First-principles data

La2MgZnS5 [Cmc21] was studied in r2SCAN with spin–orbit coupling, where its undoped electrical conductivity over relaxation time at 900 K equals 0.00035 ×10¹⁸ per Ω m s. HfSnS2Te2 [P-3m1] was studied in r2SCAN (remark: doubtful: it includes the strain energy of another functional's geometry), where its ΔE_f equals -0.73 eV/atom. Within HSE06, Hg2ZnSeTe2 [P3m1] (pressure: 6 GPa) is found to have a calculated minimum vertical band gap of 0.288 eV. Within r2SCAN+rVV10, Y2In3UTe6 [C2/m] is found to have a shortest Y–Te distance of 3.09 Å, a shortest U–Te distance of 3.15 Å and a shortest In–Te distance of 3.35 Å.